DFT results

| formula | space group | case | functional | remark | result | measured |
|---|---|---|---|---|---|---|
| RbPb2F7 | #65 | - | HSE06 | - | calculated band gap with spin-orbit coupling 0.00 eV | - |
| BaAl2ZrO6 | #14 | +2.4% biaxial (001) strain at constant perpendicular cell length | HSE06@PBE | - | calculated band gap 5.64 eV | - |
| Ba3Sn2P4 | #14 | H_{i}, growth conditions most conducive to defect formation | r²SCAN+rVV10 with HSE06 band edges | - | formation energy with Fermi level at valence band top (charge +1) 0.02 eV; formation energy with Fermi level at valence band top (charge -1) 2.23 eV | - |
| Li2Ba3Cd2As4 | #164 | - | r²SCAN+rVV10 | - | formation energy -1.01 eV per atom | - |
| LiY2Mg2AlB12 | #26 | - | r2SCAN | - | density 3.63 g/cm³; energy above competing phases 26 meV/atom; cohesive energy 5.49 eV/atom; states at Fermi level 0.14 per eV per atom | - |
| TaPd14Cu | #123 | - | r2SCAN | - | width of hyperbolic range 0.00 eV; mean interband ε2 from 800 to 2500 nm 59 | - |
| Ru2Ag3AuO10 | #25 | - | rev-vdW-DF2 | - | magnetic moment 0.02 μB per atom | - |
| LaRu2NiGa4 | #166 | - | HSE06 | - | calculated band gap 0.00 eV | - |
| AuV2Te6 | #12 | - | r²SCAN+rVV10 | - | volume 26.5 Å³ per atom | - |
| Ra2CoF6 | I4/mmm | - | r²SCAN+U | - | largest spin moment within a sphere 2.59 μB | - |
| Y3Ga5SiO14 | #143 | - | r²SCAN with spin–orbit coupling | - | r2SCAN gap with the coupling 4.40 eV | - |
| Tl4RhSbCl12 | #123 | - | r²SCAN+rVV10 | - | band centre from the valence band top (filled shells, Sb 5s) -9.63 eV; electrons per atom (filled shells, Sb 5p) 2.2; electrons per atom (filled shells, Cl 3p) 5.3; band centre from the valence band top (filled shells, Cl 3p) -2.88 eV | - |
| YPb2 on β-Ga2O3 (001) | - | - | r²SCAN with HSE06 band edges | this method failed its lab check | electron barrier -0.19 eV; hole barrier 4.38 eV | - |
| PtAg3 | Pm-3m | at 4 GPa | PBEsol | - | volume 15.7 Å³ per atom | - |
| Sc6RhIn2 | #189 | - | r2SCAN | - | magnetisation 0.14 T; spin polarisation at Fermi level 49 % | - |
| InPbSb | #186 | (0001)-plane biaxial strain: +3% | PET-OMAD-S (machine-learned potential) | - | volume 31.2 Å³ per atom | - |
| Hf5Si3 | #193 | T = 300 K | r2SCAN | - | cubic forces at classical thermal displacements percent of harmonic 12; four phonon percent of heat carrying phonons scattering 8; tunnelling percent of conductivity 1 | - |
| C7H8CuIN2O | P-1 | - | r²SCAN+rVV10 | - | elastic constant (C45) 0.1 GPa; elastic constant (C46) -0.9 GPa; elastic constant (C56) 1.3 GPa | - |
| scandium oxide | #194 | lattice fixed to that of In2O3 | MS-PBEl | - | calculated smallest direct gap 3.457 eV | unstrained Sc2O3 (Ia-3): band gap = 5.7 eV |
| AgHgAsS3 | #9 | - | r2SCAN | - | vibrational free energy (50 K) 29 meV/atom; vibrational free energy (100 K) 22 meV/atom; vibrational free energy (298 K) -39 meV/atom; vibrational free energy (600 K) -192 meV/atom; vibrational free energy (1000 K) -454 meV/atom | - |
| Ca2MgRh4Ge3 | P-4m2 | - | r2SCAN | - | quadrupole coupling size (Mg) 1.29 MHz; highest NQR line (Mg) 0.386 MHz | - |
| Y4GeTeS2 | P2/m | - | r2SCAN | - | shear modulus 49.3 GPa; Young's modulus 122 GPa; Poisson ratio 0.24; density 5.29 g/cm³; hydrostatic bulk modulus 77.8 GPa; universal anisotropy index 0.74 | - |
| Ta2Al4C5 | #166 | - | r²SCAN+rVV10 | - | formation energy -0.36 eV per atom | - |
| Pd6BiSe | R-3m | - | r2SCAN | - | absorption of a small sphere in water (400 to 700 nm) 16 μm²/μm³; absorption of a small sphere in water (700 to 1350 nm) 5.8 μm²/μm³ | - |